{"formula": "hexagonal Ru(0001)/cubic BP(110) interface", "xc": "r²SCAN+rVV10 with HSE06 band edges", "remark": "this method failed a lab check: a barrier's change between two metals on one substrate", "electron injection barrier [eV]": 1.19, "hole injection barrier [eV]": 0.758}
{"formula": "C₁₂H₁₃N₅O₂S", "sg": "P1̄, no. 2", "xc": "r²SCAN+rVV10 shifted to the HSE06 gap", "absorption threshold for vertical transitions at α = 1 μm⁻¹ [eV]": 3.93, "calculated offset of the absorption onset above the band gap [eV]": 0.01, "absorption threshold for vertical transitions at α = 10 μm⁻¹ [eV]": 4.01, "direct-transition absorption coefficient α(589 nm) [per μm]": 0.00, "maximum theoretical PV efficiency for a 0.5-micrometer-thick absorber (direct absorption only) [%]": 0.1}
{"formula": "NiIr₅Ga₄", "sg": "P4/mmm, no. 123", "xc": "DFT (r2SCAN)", "spectral reflectance R(λ) at 450 nm [%]": 51, "spectral reflectance R(λ) at 550 nm [%]": 53, "spectral reflectance R(λ) at 633 nm [%]": 54, "spectral reflectance R(λ) at 650 nm [%]": 55}
{"formula": "ordered Hf₀.₂₅Zr₀.₇₅O₂", "sg": "P1, no. 1", "case": "V_O, Wyckoff position 1a (0.34, 0.36, 0.4)", "xc": "DD-RSH-CAM", "remark": "further charges may be stable", "(+1/+2) defect level above the top of the valence band [eV]": 4.23, "(+1/+2) defect level below the bottom of the conduction band [eV]": 2.32, "(0/+1) defect level above the top of the valence band [eV]": 4.73, "(0/+1) defect level below the bottom of the conduction band [eV]": 1.81, "(-2/0) defect level above the top of the valence band [eV]": 5.71, "(-2/0) defect level below the bottom of the conduction band [eV]": 0.84}
{"formula": "TlVCl₃", "sg": "P6₃/mmc, no. 194", "xc": "r²SCAN+U+rVV10", "Vzz at the Tl nucleus [×10²¹ V/m²]": 5.20, "ηQ(Tl)": 0.00, "Vzz at the V nucleus [×10²¹ V/m²]": -0.29, "ηQ(V)": 0.00, "absolute value of eQV_zz/h at the vanadium nucleus [MHz]": 0.359, "position of the highest-frequency peak in the vanadium NQR spectrum [MHz]": 0.077}
{"formula": "Pt2ZnGa3", "sg": "Pmc21", "xc": "DFT (r2SCAN)", "second-order elastic constant C44 [GPa]": 42.1, "second-order elastic constant C55 [GPa]": 72.4, "second-order elastic constant C66 [GPa]": 82.1}
{"formula": "K2NiF4-type Ca₂SiO₄", "xc": "AM05", "calculated largest energy gap near the Fermi level [eV]": 4.356, "calculated HOMO-LUMO gap [eV]": 4.356}
{"formula": "LaUZn₂Sb₂O₂", "sg": "P4mm, no. 99", "xc": "hybrid DFT (HSE06)", "calculated E_gap [eV]": 0.70}
{"formula": "Zr₃Nb₁₁N", "sg": "P4/mmm, no. 123", "xc": "DFT (r2SCAN)", "average volume per atom [Å³/atom]": 17.9}
{"formula": "wurtzite AlN", "sg": "P6₃mc, no. 186", "case": "Nᵢ-Zr_Al pair", "xc": "hybrid DFT (HSE06)", "binding energy Eb (Zr_Al (q = +1) + Nᵢ (q = +1) → (Zr_Al–Nᵢ) (q = +2), isolated defects minus complex) [eV]": -0.58, "binding energy Eb (Zr_Al (q = +1) + Nᵢ (q = 0) → (Zr_Al–Nᵢ) (q = +1), isolated defects minus complex) [eV]": 0.90, "binding energy Eb (Zr_Al (q = +1) + Nᵢ (q = -1) → (Zr_Al–Nᵢ) (q = 0), isolated defects minus complex) [eV]": 1.72, "binding energy Eb (Zr_Al (q = -1) + Nᵢ (q = -1) → (Zr_Al–Nᵢ) (q = -2), isolated defects minus complex) [eV]": 2.83}
{"formula": "LaY₂Sc₂", "sg": "P4/mbm, no. 127", "xc": "vdW-DF3-opt1", "N(E) within ~0.2 eV of EF [states/eV per atom]": 1.600}
{"formula": "Mo₃ReSb₄O₄F₃₆", "sg": "P1, no. 1", "xc": "r²SCAN+rVV10", "calculated E_gap [eV]": 1.05}